{"formula": "hexagonal Ba2Zn2SiSn", "sg": "P-6m2", "xc": "mBEEF", "unit cell volume [Å³]": 179.6, "number of formula units Z": 1}
{"formula": "Zr2PbC MAX phase", "xc": "DFT-r2SCAN", "cell volume V (Z = 2) [Å³]": 149.4, "volume per atom [Å³]": 18.68}
{"formula": "SbBr3", "sg": "C2/m", "xc": "PBE+D3(BJ)", "unit cell volume (Z = 4) [Å³]": 541.2, "volume per atom [Å³]": 33.82}
{"formula": "Sc4NBr3Cl2", "sg": "C2/m", "xc": "DFT-r2SCAN", "volume of the conventional unit cell [Å³]": 427.6, "number of formula units Z": 2}
{"formula": "monoclinic TiZrSe3Te", "sg": "P2_1/m", "xc": "PBE+D3(BJ)", "volume of the unit cell [Å³]": 283.3, "number of atoms in the cell": 12, "volume per atom [Å³]": 23.61}
{"formula": "orthorhombic TiTa2Mo", "sg": "Immm", "xc": "PET-MAD-S 1.6 (machine-learned potential)", "unit cell volume [Å³]": 138.7, "number of atoms in the cell": 8}
{"formula": "Ta2NbMo3", "sg": "I4/mmm", "xc": "MACE-MPA-0 (machine-learned potential)", "volume of the unit cell (Z = 4) [Å³]": 406.1}
{"formula": "H-type La2Si2O7", "sg": "P-1", "xc": "r2SCAN0", "unit cell volume [Å³]": 574.6, "number of formula units Z": 4}
{"formula": "tetragonal MgIrZn", "sg": "I4mm", "xc": "DFT-PBEsol", "conventional cell volume (Z = 2) [Å³]": 88.30, "volume per atom [Å³]": 14.72}
{"formula": "tetragonal Mg3GeSe4", "sg": "P4/nmm", "xc": "r2SCAN+rVV10", "unit cell volume (16 atoms) [Å³]": 332.2}
{"formula": "rhombohedral NaAuF2", "sg": "R-3m", "xc": "PET-MAD-S 1.6 (machine-learned potential)", "cell volume (hexagonal axes, Z = 3) [Å³]": 177.2}
{"formula": "rhombohedral Pd7Sc2Nb12Mo8Se8S32", "sg": "R3m", "xc": "DFT-r2SCAN", "unit cell volume (hexagonal axes, 207 atoms) [Å³]": 3914}